First-principles data

KAg₅Te₂Se (space group P4₂/mnm, no. 136) was studied in r²SCAN+rVV10, where its heat of formation equals -0.34 eV per atom. HfZrPt₂Pd₄ (space group P4/mmm, no. 123) was studied in MACE-MPA-0 (machine-learned potential), where its heat of formation equals -0.92 eV per atom. Y2PtSe4 (space group P-1) was studied in r²SCAN+rVV10, where its heat of formation equals -1.55 eV per atom. Within DFT-r2SCAN, MgZnSi₂As₄ (space group I4̄, no. 82) is found to have a heat of formation of -0.34 eV per atom.